Computed values

Mn8Zn5Al3 in I4/mmm by r2SCAN → cell volume V (32 atoms) 454.1 Å³